DFT results

Ag2MoO4 [Fd-3m] by revTPSS -> unit cell volume (56 atoms) 801.4 Å³
Li2CO3 [Cmc21] by HSE06 -> unit cell volume 228.2 Å³, number of atoms in the cell 24
Sr5In2Bi6 [Pbam] by r2SCAN+rVV10 -> unit cell volume 919.9 Å³, number of atoms in the cell 26
Ti3InO6 [R3] by PBE -> unit cell volume (hexagonal axes) 340.6 Å³, number of atoms in the cell 30, volume per atom 11.35 Å³
VRuP6 [P-1, #2] by PBE -> unit cell volume 253.1 Å³, number of formula units Z 2
Sr2Cu3AuSn4 [P1, #1] by PBEsol -> unit cell volume 224.9 Å³, number of atoms in the cell 10
BaSrIn4O8 [Pm] by PBEsol -> unit cell volume 212.3 Å³, number of formula units Z 1
RbLi6BiO6 [R-3m, #166] by PBE -> unit cell volume (hexagonal axes, Z = 3) 471.5 Å³
Ba3SrPo4 [Pm-3m, #221] by HSE06 -> unit cell volume 358.5 Å³, number of atoms in the cell 8
SrPd5 [P6/mmm] by PBEsol -> unit cell volume 108.7 Å³, number of formula units Z 1
Hf4SnPN2 [P-6m2, #187] by MACE-MPA-0 (machine-learned potential) -> unit cell volume (Z = 1) 125.8 Å³
CuFe2P2N5 [Cmc21] by r2SCAN+rVV10 -> unit cell volume (40 atoms) 401.2 Å³